DFT results

CeCmO4 (P4/mmm), temperature: 300 by Boltzmann equation in r²SCAN -> mean ratio of phonon line width to phonon frequency at 300 K (DFT-BTE, r2SCAN) 2.27 %, fraction of the phonon thermal conductivity carried by interband tunneling at 300 K (r2SCAN BTE) 4.05 %
C21H14BrNO (P-1) by r²SCAN+rVV10 shifted to the HSE06 gap -> RI at 589 nm (vibration direction 23° from a) 1.60, index of refraction at 589 nm for light polarized 21° from the c-axis 2.38, n(589 nm) at 5° from the b axis 2.69
O8Sn3Zn2 (C2/m), at 300 K by r2SCAN -> median group velocity of heat-carrying phonons along the direction of highest thermal conductivity 2.8 km s⁻¹, τ_median of heat carriers along the axis of largest κ 42 ps
Br8CaPbSr2 (P2/m) by r²SCAN shifted to the HSE06 gap + SOC -> n(0) 1.86, high-frequency dielectric constant ε∞ 3.47, n at 589 nm 1.92, long-wavelength birefringence 0.058, birefringence Δn at 589 nm 0.067, Abbe's number 19
InS (Pnnm) by r²SCAN + SOC -> S_undoped(900 K) -300 μV/K
α-aluminium oxide, substitutional Re on the Al site (Re_Al) by r²SCAN with HSE06 band edges -> number of singly occupied orbitals in the -2 charge state 0.00
C12H18N2S4 (P21/c) by r²SCAN+rVV10 -> principal component of the electric field gradient at the nitrogen site -7.28 ×10²¹ V/m², nitrogen electric field gradient (EFG) asymmetry parameter 0.23, N quadrupolar coupling constant CQ (absolute value) 3.60 MHz, highest pure quadrupole resonance frequency of nitrogen 2.91 MHz
Hf4N4V (I4/m), (110)-oriented surface, 19.5 Å film by PBEsol -> γ_surf 2.99 J/m^2
BeCN2 (I-4m2) by PBEsol -> lowest optical phonon frequency at Γ (imaginary shown as negative) 358.6 cm^-1, average high-frequency dielectric constant 3.731, n∞ (orientational average) 1.931, signed birefringence (nε − nω) 0.709
CsNa2PS4 (I-42m) by r²SCAN+rVV10 -> principal component of the electric field gradient at the cesium site -3.79 ×10²¹ V/m², cesium electric field gradient (EFG) asymmetry parameter 0.00, Cs quadrupolar coupling constant CQ (absolute value) 0.314 MHz, highest pure quadrupole resonance frequency of cesium 0.067 MHz, principal component of the electric field gradient at the sodium site 1.14 ×10²¹ V/m², sodium electric field gradient (EFG) asymmetry parameter 0.00
V (100) [Im-3m] grown on In4Se3 (010) [Pnnm] by r²SCAN+rVV10 -> smallest cross-interface atomic separation 2.42 Å, potential step due to the interface dipole -0.26 eV
CuPdSc (I4mm) by PET-MAD-S 1.6 (machine-learned potential) -> formation enthalpy -0.59 eV/atom